{"formula": "Mo24AgSi7", "sg": "Im-3", "xc": "r2SCAN meta-GGA", "cell volume V (64 atoms) [Å³]": 941.4}
{"formula": "BaZnAsO", "sg": "P-3m1", "xc": "r2SCAN meta-GGA", "cell volume V (8 atoms) [Å³]": 174.6}